DFT results

Within M11-L, monoclinic Zr2TaSe4Te2 in C2/m (remark: doubtful) is found to have a D(E) averaged from about 0.2 eV below to about 0.2 eV above EF of 0.444 states/eV per atom.
an amorphous Pr0.7Be0.3O1.35 gate dielectric on InGaAs2 was studied in r²SCAN (remark: a learned potential made the glass; this method failed its lab check), where its ρ (insulator) equals 5.920 g/cm³ and its optical dielectric constant of the insulator equals 3.983.
CsZnP in P63/mmc was studied in GGA-PBEsol, where its Debye temperature from elastic constants equals 259.5 K.
HfNb2Te4Se2 in P3m1 was studied in r²SCAN+rVV10, where its calculated band gap equals 0.00 eV.
orthorhombic Ba2HfF8 in Pnma was studied in r²SCAN, where its Hf–F nearest-neighbor distance equals 2.06 Å and its Ba–F nearest-neighbor distance equals 2.69 Å.
Within PBE0, MoCl6 in P-31m (at 1 GPa) is found to have a calculated band gap of 2.57 eV.
Within r²SCAN, TbFe4P12 in Im-3 is found to have a lightness in the CIE L*a*b* color space of 74, a colour parameter a* of 1, a CIELAB b* of 1 and a metric chroma C*ab of 2.
chalcopyrite cadmium silicon diarsenide was studied in r²SCAN, where its bulk elastic modulus equals 68 GPa.
cubic Fr2YAgI6 in Fm-3m was studied in r²SCAN+rVV10 shifted to the HSE06 gap, where its direct optical absorption onset E_onset at 10 μm⁻¹ equals 4.00 eV, its optical absorption coefficient for vertical transitions at a wavelength of 589 nm equals 0.00 per μm and its η_max of an ideal 0.5 μm thick solar cell (direct transitions only) equals 0.1 %.
InGa3Al3As7 in R3m was studied in GGA-PBEsol (remark: doubtful: it relaxed to a cell whose proportions differ from the given one's by over 8%), where its calculated widest DOS gap near the Fermi level EF equals 0.226 eV and its calculated ε(lowest unoccupied) − ε(highest occupied) equals 0.226 eV.
tetragonal Cu4SiP8 in I4_1/a was studied in r²SCAN, where its VB1–VB2 splitting equals 0.00 eV.
triclinic C3H3O2N4I in P-1 was studied in r²SCAN+rVV10, where its shear elastic modulus equals 6.6 GPa, its Young's modulus (Y) equals 17.2 GPa, its Poisson's coefficient ν equals 0.31, its crystallographic density Dx equals 2.60 g/cm³, its bulk modulus under hydrostatic loading equals 12.9 GPa and its universal anisotropic index equals 10.
Within sX-LDA, cubic SrMgGa2 in Fm-3m is found to have a calculated band gap of 0.00 eV.
Within optB88-vdW, cubic NiInGe in F-43m is found to have an elastic stiffness constant C44 of 21.94 GPa, a Poisson's ratio νH in the Hill approximation of 0.360, a longitudinal wave velocity of the polycrystalline aggregate of 4.068 km/s, a polycrystalline shear wave velocity of 1.904 km/s and a Debye temperature from elastic constants of 242.6 K.
rhombohedral La2FeSn in R3m was studied in GGA-PBEsol (remark: not the ground state), where its frequency of the lowest Γ-point optical mode (negative values denote imaginary frequencies) equals 99.21 cm^-1.
Within r²SCAN, trigonal ordered Si0.5Ge0.125Sn0.375 in P3m1 (biaxial ε∥ = -1.6%, (0001) plane) is found to have a strain-induced change in total energy of 6.841 meV/atom and a mean in-plane stress (negative in compression) of -2.681 GPa.
Within r²SCAN, orthorhombic NbWNi6 in Pmm2 is found to have an unscreened Drude plasma energy of 3.29 eV, a lowest of the three principal unscreened plasma energies of 2.40 eV, an energy of the lowest-lying plasmon of 10.09 eV, a solar absorptance at zero transmittance of 40 %, a visible light transmission (VLT) through a 10 nm film of 11 % and a width of the hyperbolic region of 0.00 eV.
Within r²SCAN, trigonal Ba3PaTa5O18 in P321 is found to have a crystallographic density Dx of 6.99 g/cm³, a ΔE vs. competing phases of 34 meV/atom and a cohesive energy (E_coh) of 7.16 eV atom⁻¹.
VRh4Pt3 in I4/mmm was studied in r²SCAN, where its DOS at EF with SOC equals 0.72 per eV per atom and its cohesive energy Ec including the spin-orbit interaction equals 5.43 eV atom⁻¹.
Within r²SCAN, a neutral P antisite on the As site (P_As) (site 1 of 2) in orthorhombic ordered NbAs0.375P0.625 in Cmm2 (32 atoms/cell) is found to have an average outward relaxation of the first-neighbor shell around the defect of -0.044 Å and a maximum host-atom displacement of 0.047 Å.
Within r²SCAN with HSE06's shift, a-Al–Si–O–N (23.6 at.% Al, 16.4 at.% Si, 43.8 at.% O and 16.2 at.% N) (remark: a learned potential made the glass) is found to have a calculated E_Tauc of 5.334 eV and an index of refraction (n) for 633 nm light of 1.742.
rhombohedral BaBi2Al2O7 in R32 was studied in PBEsol+D3 (remark: doubtful), where its harmonic average of the effective mass of holes over crystal directions equals 1.709 m₀.
Within r²SCAN, Ta3Nb2Ir in Cmmm is found to have a R at λ = 450 nm of 56 %, a R at λ = 550 nm of 59 %, a R at λ = 633 nm of 62 % and a R at λ = 650 nm of 62 %.
Within r²SCAN, cubic MgTiCoPt in F-43m is found to have a Mg–Co nearest-neighbor distance of 2.66 Å, a Mg–Pt nearest-neighbor distance of 2.66 Å and a Ti–Co nearest-neighbor distance of 2.66 Å.
Within r²SCAN, trigonal Rb3PaGe2O8 in P-3m1 is found to have a Ge–O nearest-neighbor distance of 1.69 Å, a Pa–O nearest-neighbor distance of 2.17 Å and a Rb–O nearest-neighbor distance of 2.62 Å.
monoclinic K2Pa2PuSe6 in C2/m was studied in HSE, where its calculated band gap equals 0.50 eV.
Within r²SCAN+rVV10, monoclinic InAl2Br8 in C2/m is found to have an E(VB) − E(VB−1) in the spin channel of the valence-band maximum of 1.70 eV.
triclinic C14H28Cu2O20 in P-1 was studied in r²SCAN+rVV10, where its hole effective mass along the c axis equals 2.6 m₀.
Within r²SCAN, the (110) face of tetragonal ordered Hf0.2Zr0.8C in I4/mmm (HfZr4C5-terminated, with HfZr4C5 beneath) is found to have a tensile surface stress τ averaged over in-plane directions of 2.9 N/m.
Within HSE, tetragonal TiVGe in I4/mmm (uniaxial [100] strain of +1%, laterally clamped) is found to have a calculated band gap of 0.00 eV.
Within r²SCAN, trigonal Ca10(AsO4)6Se in P-3 is found to have a root mean square atomic displacement (Ca, ∥ c, 298 K) of 0.090 Å, an rms vibrational amplitude of calcium in a direction perpendicular to c at 298 K of 0.101 Å, a root mean square atomic displacement (As, ∥ c, 298 K) of 0.078 Å, an rms vibrational amplitude of arsenic in a direction perpendicular to c at 298 K of 0.078 Å, a root mean square atomic displacement (O, ∥ c, 298 K) of 0.111 Å and an rms vibrational amplitude of oxygen in a direction perpendicular to c at 298 K of 0.118 Å.
orthorhombic AgAlP2S6 in Fdd2 was studied in r²SCAN, where its C11 equals 25.1 GPa, its C12 equals 21.6 GPa, its C13 equals 14.4 GPa, its C22 equals 39.7 GPa, its C23 equals 25.4 GPa and its C33 equals 97.1 GPa.